Al3GaTeSe2S (Pm) by MS2 (remark: doubtful: it includes the strain energy of another functional's geometry) -> mixing enthalpy with respect to Pm Ga4TeSe2S and Pm Al4TeSe2S -13.68 meV atom⁻¹